Computed values

When HfZrIr$_{3}$W [R3m] is calculated with optB88-vdW, the unit-cell volume (hexagonal axes, Z = 3) is 311.3 Å³. We ran r2SCAN+rVV10 on arsenopyrite-type RuSbTe [P2$_{1}$/c] and found that its unit-cell volume (Z = 4) is 266.2 Å³. We ran MACE-MPA-0 (machine-learned potential) on BeCd3TeSe3 [R3m] and found that its unit-cell volume (hexagonal axes) is 666.0 Å³ and its number of atoms in the cell is 24. We ran PET-OMat-S (machine-learned potential) on Cd$_{3}$HgZn$_{2}$Te$_{3}$Se$_{3}$ [Cm] and found that its unit-cell volume (24 atoms) is 741.4 Å³ and its volume per atom is 30.89 Å³. We ran EAM (force field) on Co$_{4}$PdNi [Amm2] and found that its unit-cell volume (Z = 2) is 141.8 Å³. When osmium dioxide [P4$_{2}$/mnm] is calculated with MS2, the unit-cell volume is 63.54 Å³ and the number of atoms in the cell is 6. We ran PBEsol on Sc$_{3}$TiN$_{4}$ [P2/c] and found that its unit-cell volume (16 atoms) is 169.7 Å³ and its volume per atom is 10.60 Å³. We ran r2SCAN on zinc-blende tin carbide [F$\bar{4}$3m] and found that its unit-cell volume is 128.9 Å³, its number of formula units Z is 4 and its volume per atom is 16.11 Å³. We ran r2SCAN on D022 VPd3 [I4/mmm] and found that its unit-cell volume (Z = 2) is 115.7 Å³. We ran r2SCAN on lead(II) sulfide [R3m] and found that its unit-cell volume (hexagonal axes, Z = 9) is 573.3 Å³. We ran r2SCAN on Sc$_{3}$Se [I$\bar{4}$] and found that its unit-cell volume is 678.7 Å³ and its number of atoms in the cell is 32. When Sr2CdPAs [Cmc21] is calculated with r2SCAN, the unit-cell volume is 561.4 Å³ and the number of atoms in the cell is 20. We ran PET-MAD-S 1.6 (machine-learned potential) on Na$_{3}$BrF$_{2}$ [P$\bar{3}$m1] and found that its unit-cell volume (6 atoms) is 98.28 Å³. When Ca4ZrN4 [P-1] is calculated with r2SCAN, the unit-cell volume (Z = 2) is 305.3 Å³. We ran PBE on CsCdP [P4/nmm] and found that its unit-cell volume is 187.7 Å³, its number of atoms in the cell is 6 and its volume per atom is 31.28 Å³. When Na3PS4 [P-421c] is calculated with PBEsol, the unit-cell volume (Z = 2) is 334.1 Å³. When WC-type niobium mononitride is calculated with PBEsol, the unit-cell volume is 21.28 Å³ and the number of atoms in the cell is 2. We ran r2SCAN on TiPd [P4/nmm] and found that its unit-cell volume is 62.80 Å³, its number of atoms in the cell is 4 and its volume per atom is 15.70 Å³. When HfMoO$_{5}$ [Pm] is calculated with RPBE, the unit-cell volume is 99.72 Å³, the number of atoms in the cell is 7 and the volume per atom is 14.25 Å³. When TlCu$_{15}$ZnBe$_{7}$Ge$_{8}$Te$_{32}$ [P1] is calculated with HSEsol, the unit-cell volume is 1644 Å³, the number of formula units Z is 1 and the volume per atom is 25.68 Å³. When NiRhO3 [R3c] is calculated with r2SCAN, the unit-cell volume (hexagonal axes, Z = 6) is 294.0 Å³. When SrAu$_{2}$GeS$_{2}$Se$_{2}$ [C2] is calculated with AM05, the unit-cell volume is 412.9 Å³ and the number of atoms in the cell is 16. When TlGaCr$_{2}$O$_{8}$ [C2/m] is calculated with r2SCAN, the unit-cell volume is 364.3 Å³ and the number of formula units Z is 2. When SrCuIn$_{2}$Ge [I4mm] is calculated with r2SCAN, the unit-cell volume (Z = 2) is 229.5 Å³. We ran PBE on CaPbZr$_{2}$O$_{6}$ [Pmm2] and found that its unit-cell volume (10 atoms) is 147.5 Å³. When strontium zinc oxide [P3$_{1}$21] is calculated with MACE-MPA-0 (machine-learned potential), the unit-cell volume (Z = 3) is 189.9 Å³ and the volume per atom is 15.82 Å³. When Zr$_{4}$IrCu [P4/mmm] is calculated with r2SCAN+SOC, the unit-cell volume (Z = 1) is 116.9 Å³. When Cu2SiS2Se [Imm2] is calculated with PBEsol, the unit-cell volume (Z = 2) is 218.2 Å³. We ran PET-OMAD-S (machine-learned potential) on Hf3Zr3PdSb2 [P-62m] and found that its unit-cell volume (Z = 1) is 188.7 Å³. When LiMoIr$_{6}$ [Pmm2] is calculated with r2SCAN, the unit-cell volume (8 atoms) is 112.6 Å³. When Ba$_{3}$Sr$_{3}$Ir$_{3}$Al$_{2}$Ga [Cm] is calculated with MACE-MPA-0 (machine-learned potential), the unit-cell volume (24 atoms) is 849.0 Å³. We ran r2SCAN on YNi4Pt [Cmmm] and found that its unit-cell volume is 169.8 Å³ and its number of formula units Z is 2.